Simulation summary

Compound	Space group	Theory	Result
rhombohedral Ag6Al	#148	r2SCAN meta-GGA	mean Bader charge (Ag) -0.17 e; mean Bader charge (Al) 1.00 e
Ta4NiP	P4/mcc	r2SCAN meta-GGA	mean Bader charge (Ta) 0.70 e; mean Bader charge (Ni) -1.30 e; mean Bader charge (P) -1.49 e
tetragonal TeSe	#139	r²SCAN+rVV10	mean Bader charge (Te) 0.37 e; mean Bader charge (Se) -0.37 e
cubic FeRhPtZn	#216	r2SCAN meta-GGA	mean Bader charge (Fe) 0.84 e; mean Bader charge (Rh) -0.44 e; mean Bader charge (Pt) -0.94 e; mean Bader charge (Zn) 0.54 e
rhombohedral Rb6AmO6	#148	r2SCAN meta-GGA	mean Bader charge (Rb) 0.81 e; mean Bader charge (Am) 2.46 e; mean Bader charge (O) -1.22 e
rhombohedral Zr2IrAl3	#166	r2SCAN meta-GGA	mean Bader charge (Zr) 1.27 e; mean Bader charge (Ir) -4.12 e; mean Bader charge (Al) 0.53 e
CaMg2Cu2Sn2	R-3m	r2SCAN meta-GGA	mean Bader charge (Ca) 1.41 e; mean Bader charge (Mg) 1.52 e; mean Bader charge (Cu) -0.70 e; mean Bader charge (Sn) -1.52 e
Li2CuAs	P63/mmc	r2SCAN meta-GGA	mean Bader charge (Li) 0.86 e; mean Bader charge (Cu) -0.15 e; mean Bader charge (As) -1.57 e